Crystal & Symmetry & Functional & Result \\
\hline
LiInSe2 & Pna21 & PET-OMAD-S (machine-learned potential) & conventional cell volume (16 atoms) 414.3 Å³; volume per atom 25.89 Å³ \\
AlI$_3$O$_9$ & P6$_3$, No. 173 & DFT (PBE) & volume of the conventional unit cell (Z = 2) 385.9 Å³ \\
Li2Mn(HPO4)(PO4) & P21 & r²SCAN+U & cell volume (28 atoms) 283.4 Å³ \\
B$_2$LuRu$_3$ & P6/mmm, No. 191 & DFT (PBEsol) & volume of the unit cell (Z = 1) 75.96 Å³ \\
AlC$_2$Nb$_2$Ti & P6$_3$/mmc, No. 194 & r2SCAN meta-GGA & volume of the conventional unit cell (12 atoms) 156.8 Å³ \\
CsKNa$_2$SeTe & Pm, No. 6 & DFT (PBEsol) & unit cell volume 404.8 Å³; number of atoms in the cell 12; volume per atom 33.74 Å³ \\
InRb$_3$Sn$_4$ & Cmcm, No. 63 & r2SCAN meta-GGA & volume of the unit cell 1409 Å³; number of formula units Z 4 \\
NScZr$_4$ & C2/c, No. 15 & r2SCAN meta-GGA & cell volume V 488.2 Å³; number of formula units Z 4 \\